Computed values

Ba2CaNBi (P4/mmm) was studied in GAM, where its unit cell volume equals 165.2 Å³, its number of formula units Z equals 1 and its volume per atom equals 33.05 Å³.
Cr₃CAs (Cmcm, no. 63) was studied in r²SCAN, where its unit cell volume equals 251.6 Å³ and its number of atoms in the cell equals 20.
TiMoC (P3m1, no. 156) was studied in PBEsol, where its unit cell volume (3 atoms) equals 36.89 Å³ and its volume per atom equals 12.30 Å³.
LiAu₆Cd (P4/mmm, no. 123) was studied in SevenNet-0 (machine-learned potential), where its unit cell volume (8 atoms) equals 142.7 Å³.